DFT-PBEsol gives a neutral Ta vacancy (site 1 of 2) in ZrTa4C5 (I4/mmm) (50-atom cell, from the pure elements) a formation energy of 4.97 eV.
PET-OMAD-S+D3(BJ) (machine-learned potential) predicts that the point defect v_Te⁰ (site 1 of 5) in SeTe₅Zn₆ (Pm) (24-atom host supercell, chemical potentials taken from the elemental phases) has a formation energy of 3.15 eV.
BEEF-vdW gives a neutral W vacancy in Ti2WCu (P4/mmm) (32-atom cell, from the pure elements) (remark: doubtful: it includes the strain energy of another functional's geometry) a formation energy of 1.83 eV.
DFT-r2SCAN predicts that the point defect v_Gd⁰ in Gd₃O₁₂Y₅ (P1) (under Gd-rich growth conditions, 1a site at x = 0.03, y = 0.75, z = 0.22) has a formation energy of 13.32 eV.
DFT-PBEsol predicts that the point defect Tl_Zr⁰ in CdF₇TlZr (Cmcm) (40-atom host supercell, chemical potentials taken from the elemental phases) has a formation energy of 11.68 eV.
DFT-r2SCAN gives the point defect v_W⁰ in GeW₃ (Pm3̄n) (W-rich limit, 32-atom supercell) a formation energy of 1.04 eV.
DFT-r2SCAN gives the point defect v_Ta⁰ in M'-lutetium tantalate (P2/c) (Ta-rich limit) a formation energy of 14.80 eV.
DFT-r2SCAN predicts that the point defect v_O⁰ in Be₃O₄Pb (P6̄2c) (O-rich limit) has a formation energy of 5.77 eV.
DFT-r2SCAN predicts that a neutral Ag vacancy in Ag3VSe4 (P-43m) (32-atom cell, from the pure elements) has a formation energy of 0.57 eV.
r²SCAN+rVV10 predicts that the point defect Wᵢ⁰ in Mo₂Se₈VW (P3m1) (36-atom host supercell, chemical potentials taken from the elemental phases) has a formation energy of 2.63 eV.
DFT-r2SCAN predicts that the point defect v_Se⁰ in As₂CdMgSeSr₂ (P6₃mc) (Se-rich limit) has a formation energy of 5.13 eV.
DFT-r2SCAN gives the point defect v_Ta⁰ in AlO₈Sr₄Ta (Cmmm) (Ta-rich limit) a formation energy of 16.27 eV.
DFT-r2SCAN gives the point defect v_Sc⁰ in Ni₂Sc₂Sn (P4/mbm) (Sc-rich limit) (remark: ends as Ni on Sc's site beside a vacancy of Ni) a formation energy of 3.11 eV.
r²SCAN+rVV10 gives the point defect v_N⁰ (next to 1 Cr and 5 Ti) in CCrN₂Ti₂ (I4mm) (30-atom host supercell, chemical potentials taken from the elemental phases) (remark: not the ground state; doubtful: it includes the strain energy of another functional's geometry) a formation energy of 3.07 eV.
HSE06+D3 predicts that the point defect v_Te⁰ in Cs₈PbSn₃Te₁₂ (C2) (Te-rich limit) has a formation energy of 0.62 eV.
optB86b-vdW gives the point defect Cu_Au⁰ (site 1 of 2) in Au₃Cu₅Sn₈ (P3̄m1) (48-atom host supercell, chemical potentials taken from the elemental phases) (remark: doubtful: it includes the strain energy of another functional's geometry) a formation energy of 0.40 eV.
r²SCAN+SOC predicts that the point defect v_Zr⁰ (next to 12 Zr) in YZr₁₁ (P6/mmm) (Zr-rich limit, 36-atom supercell) (remark: doubtful: it includes the strain energy of another functional's geometry) has a formation energy of 1.17 eV.
DFT-r2SCAN gives a neutral Al vacancy (next to 6 Al, 2 Pd and 6 Ru) in Ru3PdAl4 (Pmmm) (32-atom cell, from the pure elements) a formation energy of 4.47 eV.
DFT-PBEsol gives a neutral Si vacancy (site 6 of 7) in GeSi13 (Imm2) (70-atom cell, Ge-rich) a formation energy of 3.03 eV.
DFT-r2SCAN gives the point defect v_Sn⁰ (site 1 of 2) in CuGaO₈Sn₃ (Cm) (26-atom host supercell, chemical potentials taken from the elemental phases) a formation energy of 5.49 eV.
r²SCAN+rVV10 gives a neutral Te vacancy in Ag2GaAlTe4 (I-4) (Te-rich) a formation energy of 2.59 eV.
PET-OMAD-S+D3(BJ) (machine-learned potential) predicts that a neutral N vacancy (next to 2 Sc and 4 Y) in Y2Sc3InN6 (P2/m) (24-atom cell, from the pure elements) has a formation energy of 4.36 eV.
DFT-r2SCAN gives the point defect v_Ta⁰ in IrNiRuTa (Pmmm) (Ta-rich limit) a formation energy of 4.59 eV.
DFT-r2SCAN gives the point defect Ga_Ru⁰ in Ga₂IrRuSr (I4̄m2) (25-atom host supercell, chemical potentials taken from the elemental phases) a formation energy of -0.65 eV.
r²SCAN+rVV10 predicts that the point defect v_Se⁰ in S₃Sb₄Se₃ (Pmc2₁) (under Se-rich growth conditions, 2a site at x = 0, y = 0.38, z = 0.53) has a formation energy of 1.62 eV.
HSE06+D3(BJ) predicts that a neutral S vacancy (site 2 of 6) in Ti2Sn3S6Se4 (P3m1) (45-atom cell, from the pure elements) (remark: doubtful: it includes the strain energy of another functional's geometry) has a formation energy of 2.58 eV.
DFT-r2SCAN gives a neutral Ge vacancy in Co2Ge (Pnma) (Ge-rich) (remark: ends as Co on Ge's site beside a vacancy of Co) a formation energy of 0.91 eV.
DFT-PBEsol predicts that the point defect Cu_Pt⁰ in BaCu₂Pt₃ (P6/mmm) (36-atom host supercell, chemical potentials taken from the elemental phases) has a formation energy of 0.62 eV.
DFT-r2SCAN gives the point defect v_Pt⁰ in Ge₃Pt₂ (Pnma) (4c site (0.01, 0.25, 0.2), under Pt-rich conditions) a formation energy of 2.35 eV.
DFT-r2SCAN gives the point defect v_Y⁰ (site 2 of 2) in MoO₈SiY₂ (C2) (24-atom host supercell, chemical potentials taken from the elemental phases) a formation energy of 14.80 eV.
DFT-r2SCAN predicts that the point defect Oᵢ⁰ in Cd₂MgS₂Te (P3m1) (24-atom host supercell, chemical potentials taken from the elemental phases) has a formation energy of -0.75 eV.
MACE-MPA-0 (machine-learned potential) gives the point defect v_Na⁰ in NaSrBO₃ (sodium strontium orthoborate) (P2₁/c) (48-atom host supercell, chemical potentials taken from the elemental phases) a formation energy of 2.40 eV.